Computed values

* CeHf2MoO8 [Cmmm]: r2SCAN+U cell volume V 313.7 Å³, number of formula units Z 2, volume per atom 13.07 Å³
* CaAg2SiSe4 [I222]: MACE-MPA-0 (machine-learned potential) (remark: doubtful: it relaxed to a cell whose proportions differ from the given one's by over 8%) cell volume V (Z = 2) 391.6 Å³, volume per atom 24.48 Å³
* In2NAs [Pmn21]: r2SCAN cell volume V (Z = 2) 168.7 Å³
* demicheleite-(Br) (BiSBr): r2SCAN+rVV10 cell volume V (Z = 4) 328.2 Å³
* ScW3B4 [Amm2]: r2SCAN cell volume V (Z = 2) 170.9 Å³
* InAlPAs [P3m1]: TPSS cell volume V 98.41 Å³, number of formula units Z 1
* MnAl2S2Se2 [P1]: PBEsol cell volume V 157.7 Å³, number of formula units Z 1
* TaAlN [P4/nmm]: PBEsol cell volume V (Z = 2) 77.94 Å³
* MgMo4Ir5 [P4/mmm]: r2SCAN+rVV10 cell volume V 146.7 Å³, number of atoms in the cell 10, volume per atom 14.67 Å³
* Rb2AgGdF6 [Fm-3m]: r2SCAN cell volume V (Z = 4) 775.6 Å³, volume per atom 19.39 Å³
* Ni3InAlSe2 [R-3m]: r2SCAN cell volume V (hexagonal axes) 334.5 Å³, number of formula units Z 3
* LaMnInTe3 [Cmcm]: r2SCAN+rVV10 cell volume V 816.2 Å³, number of formula units Z 4
* SrNiCoSn2 [P4/nmm]: CHGNet 0.3.0 (machine-learned potential) cell volume V 208.6 Å³, number of formula units Z 2
* LaPtAsF [P4/nmm]: r2SCAN cell volume V 144.5 Å³, number of formula units Z 2
* Sb2O3 [Fd-3m]: revPBE cell volume V (80 atoms) 2046 Å³
* PbHfO3 [Pbam]: HSEsol cell volume V 550.8 Å³, number of formula units Z 8
* Zr4CoIr [I422]: r2SCAN cell volume V 234.2 Å³, number of atoms in the cell 12
* InGa3N3Sb [Cm]: SevenNet-l3i5 (machine-learned potential) cell volume V 305.8 Å³, number of formula units Z 2, volume per atom 19.11 Å³
* BaAgSn3 [I4mm]: TM cell volume V 279.1 Å³, number of formula units Z 2, volume per atom 27.91 Å³
* MgHgI2 [R-3m]: r2SCAN cell volume V (hexagonal axes) 514.0 Å³, number of atoms in the cell 12
* Sn2Si4C5Ge [P3m1]: r2SCAN cell volume V (Z = 1) 164.9 Å³
* SrScIr4 [F-43m]: r2SCAN cell volume V (24 atoms) 426.6 Å³
* ScAl3N4 [P-43m]: LDA cell volume V 89.28 Å³, number of atoms in the cell 8, volume per atom 11.16 Å³
* EuRuAl2 [Cmcm]: PBE cell volume V 324.6 Å³, number of atoms in the cell 16, volume per atom 20.29 Å³
* LuTaO4 [P-4m2]: r2SCAN cell volume V (6 atoms) 66.98 Å³
* Ga2AlP2As [P3m1]: PBEsol cell volume V 126.2 Å³, number of formula units Z 1, volume per atom 21.04 Å³
* Na2AgAuTe2 [P-6m2]: HSE06 cell volume V 161.8 Å³, number of formula units Z 1
* Tb2Mo3Si4 [P21/c]: r2SCAN cell volume V (18 atoms) 302.8 Å³
* RuCuAl4 [P3m1]: PET-OMAD-S (machine-learned potential) cell volume V 87.20 Å³, number of formula units Z 1, volume per atom 14.53 Å³
* SiO [I4/mcm]: r2SCAN cell volume V 560.0 Å³, number of atoms in the cell 32, volume per atom 17.50 Å³
* Ti6GeSi2 [P-62m]: PBEsol cell volume V (Z = 1) 139.6 Å³
* CdHfN2 [I-42d]: MACE-MPA-0+D3(BJ) (machine-learned potential) cell volume V (Z = 4) 247.1 Å³